First-principles data

When SrPbCl<sub>2</sub>I<sub>2</sub> in P-1 is calculated with vdW-DF-C09, the unit-cell volume (Z = 2) is 405.0 Å³ and the volume per atom is 33.75 Å³. When RbCsAg<sub>4</sub>P<sub>2</sub> in I-4m2 is calculated with TM, the unit-cell volume (16 atoms) is 495.0 Å³.